Simulation summary

formula	symmetry	case	functional	result
KBaI3	R3c	-	AFQMC on cohesion (with the RPA's size correction)	cohesive energy by AFQMC 3.303 eV per atom; share of the cohesive energy that comes from correlation 25 %
Cs4NpBr7	C2/m	-	r2SCAN+rVV10	electron effective mass 9.80 m_e
TiNbMn2	P4/mmm	-	r²SCAN	states at the Fermi level per eV per atom of its element (Ti 3d) 0.28; states at the Fermi level per eV per atom of its element (Nb 4d) 0.19; states at the Fermi level per eV per atom of its element (Mn 3d) 0.59
Ba2SrTeO6	R-3	K on Ba's site, in the growth that favours it most	r2SCAN with HSE06 band edges	formation energy with Fermi level at valence band top (charge +1) 1.02 eV; formation energy with Fermi level at valence band top (charge 0) 0.95 eV; formation energy with Fermi level at valence band top (charge -1) 1.97 eV